AlBiTeO6 in P312 by r²SCAN → hole eff. mass (ab plane) 0.86 m0, c-axis hole effective mass 0.47 m0
MoLi2Na2O4 in P-1 by r2SCAN+U → hole effective mass at 17° from the normal to the ab plane 2.6 m0, hole effective mass mh* at 19° from [100] 42 m0
TaCa3As3O in Pnma by r²SCAN → effective hole mass parallel to a 0.91 m0, c-axis hole effective mass 2.9 m0, hole effective mass along the b axis 4.5 m0
Ti2Br3Cl3 in Pm by r2SCAN+U+rVV10 → hole effective mass along the b axis 1.0 m0, hole effective mass mh* at 5° from [100] 35 m0